DFT results

* zinc-blende AlP, antisite aluminum on the phosphorus sublattice (Al_{P}): HSE06 (remark: further charges may be stable) spectral width of the emission at T = 300 K (h⁺ capture, initial q = 0) 0.35 eV
* tetragonal LaOF (No. 129), lanthanum interstitial (Laᵢ): r²SCAN with HSE06 band edges (remark: further charges may be stable) spectral width of the emission at T = 300 K (h⁺ capture, initial q = +2) 0.53 eV
* NH₄ScAs₂O₇ (No. 14), substitutional magnesium impurity at the scandium site (Mg_{Sc}): r²SCAN with HSE06 band edges (remark: further charges may be stable; The perfect crystal gains by a distortion that a defect or a carrier set off in another calculation, so it is probably unstable at 0 K, and these numbers are for the undistorted form) emission FWHM at 300 K for electron capture in charge state 0 0.80 eV
* CsSbH₂Cl₈ (No. 2), hydrogen vacancy defect (Vac_{H}): r²SCAN+rVV10 with HSE06 band edges spectral width of the emission at T = 300 K (h⁺ capture, initial q = -1) 0.39 eV
* ICl3 (P21/c), Cl vacancy, site 4e at 0.29 0.08 0.32: r²SCAN+rVV10 with HSE06 band edges spectral width of the emission at T = 300 K (h⁺ capture, initial q = -1) 0.37 eV
* MgCa₄Si₂N₆ (No. 70), antisite silicon on the magnesium sublattice (Si_{Mg}): r²SCAN with HSE06 band edges (remark: further charges may be stable) spectral width of the emission at T = 300 K (h⁺ capture, initial q = 0) 0.72 eV
* rhombohedral NbLiO₃ (No. 161), substitutional fluorine impurity at the oxygen site (F_{O}): r²SCAN with HSE06 band edges (remark: further charges may be stable) spectral width of the emission at T = 300 K (h⁺ capture, initial q = 0) 0.64 eV
* C (Fd-3m), interstitial Zn: r²SCAN with HSE06 band edges spectral width of the emission at T = 300 K (h⁺ capture, initial q = 0) 0.35 eV